[DFT-PBEsol] TiBH in R-3m: ρel-ph (T = 300 K, lowest-resistivity direction) = 7.88 micro-ohm cm, ρ_max/ρ_min over crystal directions = 1.12, resistivity due to phonon scattering at 77 K, calculated with Ziman's formula = 0.39 micro-ohm cm, phonon-limited TCR at 300 K = 0.51 % per K, Drude relaxation time at 300 K = 46.4 fs, unscreened plasma energy ħω_p calculated with the PBEsol functional = 3.59 eV
[DFT-PBEsol] Os2AlSi in Fm-3m: ρel-ph (T = 300 K, lowest-resistivity direction) = 8.98 micro-ohm cm, ρ_max/ρ_min over crystal directions = 1.00, line resistivity at 8 nm linewidth and 300 K (square cross-section) = 17.0 micro-ohm cm